Simulation summary

Formula & Symmetry & System & Functional & Remark & Result \\
\hline
CuAl₃As₂Se₂ & P-4m2, no. 115 & hole-type charge carriers & r2SCAN + SOC & The undoped crystal's own electrons and holes change the coefficient by 10 μV/K or more up to 10¹⁸ per cm³ at 900 K, and the second set's often at heavier doping and lower temperature too. Those values hang on the gap, and on giving electrons and holes the same relaxation time. r2SCAN usually makes a gap too narrow. HSE06 gives these bands a gap of 1.97 eV & thermoelectric power (TEP) at 900 K with doping of 1e+18 per cubic centimetre 749 μV K⁻¹; thermoelectric power (TEP) at 900 K with doping of 1e+19 per cubic centimetre 563 μV K⁻¹; thermoelectric power (TEP) at 900 K with doping of 1e+20 per cubic centimetre 366 μV K⁻¹; thermoelectric power (TEP) at 900 K with doping of 1e+21 per cubic centimetre 175 μV K⁻¹ \\
wurtzite gallium(III) nitride & P6₃mc, no. 186 & P-Sc pair (PN–ScGa) & r2SCAN & - & metastable trap level E_t − E_v (4+/3+) -0.65 eV \\
Fe₂PtPd & P2/m, no. 10 & - & PBEsol & - & unit-cell parameter a 5.364 Å; unit-cell parameter b 2.681 Å; lattice parameter c 7.872 Å \\
Ag7Au2In2Sn & Imm2 & - & r2SCAN & - & interband contribution to ε_2 at 3 eV 10; interband contribution to ε_2 at 5 eV 3.6 \\
ScSn & Cmcm, no. 63 & - & r2SCAN & - & absorptive part ε_2 of the interband dielectric function averaged from 800 to 2500 nm 20 \\
MgCu5Al2 & I41/amd & - & r2SCAN & - & Fermi-level DOS projected onto Cu 3d orbitals (per eV per Cu atom) 0.078; Fermi-level DOS projected onto Al 3p orbitals (per eV per Al atom) 0.40 \\
RhAt₃ & C2/m, no. 12 & - & r2SCAN+rVV10 & - & E_exfol 17.3 meV Å⁻²; exfoliation energy per atom 92 meV per atom; single-layer ionization energy (IE) 5.32 eV \\
Ga2AlTe3 & C2/m & - & HSE06 & - & calculated E_gap 1.93 eV \\